DFT results

We ran r2SCAN + spin-orbit coupling on Tl2CeS3 (space group C2/m) and found that its SOC-induced valence-band spin splitting is 0.00 meV, its valence-band linear Rashba/Dresselhaus spin-splitting coefficient is 0.00 eV Å, its CB spin splitting is 0.00 meV and its conduction-band spin-splitting constant α is 0.00 eV Å.